DFT results

crystal & space group & theory & result \\
\hline
orthorhombic PtRh5Mn6 & No. 71 & DFT-r2SCAN & NN Mn–Rh separation 2.62 Å; NN Mn–Pt separation 2.65 Å \\
LuY15O24 & C2 & DFT-r2SCAN & NN Lu–O separation 2.21 Å; NN Y–O separation 2.24 Å \\
cubic perovskite AlNdO3 & - & DFT-r2SCAN & NN Al–O separation 1.87 Å; NN Nd–O separation 2.65 Å \\
hexagonal BiNa2Rb4Sb & No. 187 & r2SCAN+rVV10 & NN Na–Bi separation 3.31 Å; NN Na–Sb separation 3.31 Å; Rb–Rb nearest-neighbor distance 3.78 Å; NN Rb–Na separation 3.81 Å \\